First-principles data

## CuMn2CrO6 (space group P1)
r2SCAN+U results
unit cell volume (10 atoms): 98.60 Å³
volume per atom: 9.860 Å³